Simulation summary

According to GGA-PBEsol, Mo$_{5}$W$_{3}$ (P4/mmm, #123) has a conventional cell volume of 123.7 Å³ and a number of atoms in the cell of 8.
According to PET-OMat-S (machine-learned potential), HfPdHg2 (P4/mmm) has a conventional cell volume (Z = 1) of 79.67 Å³.
According to PET-OMAD-S (machine-learned potential), MgHg5S5Se (Cm) has a conventional cell volume of 608.9 Å³ and a number of atoms in the cell of 24.
At the rVV10 level, Zr$_{3}$TaSe$_{7}$Te (Cm, #8) shows a conventional cell volume (Z = 2) of 622.0 Å³.
At the GGA-PBEsol level, Zr4PbB2N2 (P-6m2) shows a conventional cell volume (Z = 1) of 122.9 Å³ and a volume per atom of 13.66 Å³.
According to AM05, Fe$_{2}$AlS$_{2}$ (I4/mmm, #139) has a conventional cell volume (Z = 2) of 151.3 Å³.
According to r²SCAN, LaAg4Si2 (Cmmm) has a conventional cell volume (Z = 2) of 267.4 Å³ and a volume per atom of 19.10 Å³.
According to LDA, MgHg$_{4}$O$_{5}$ (R3m, #160) has a conventional cell volume (hexagonal axes, 30 atoms) of 461.0 Å³.